Calculated properties

RaBaNb₂O₇ in Cmc2₁ | r2SCAN, an upper bound | depth of the polar well: 2.2 meV per atom | barrier to reversing the polarisation: 2.2 meV per atom
Sb₂S₆O₂₁ in P1̄ | r2SCAN+rVV10, an upper bound | depth of the polar well: 0.0 meV per atom | barrier to reversing the polarisation: 0.0 meV per atom
YF₃ in Cmcm | r2SCAN, an upper bound | depth of the polar well: 0.0 meV per atom | barrier to reversing the polarisation: 0.0 meV per atom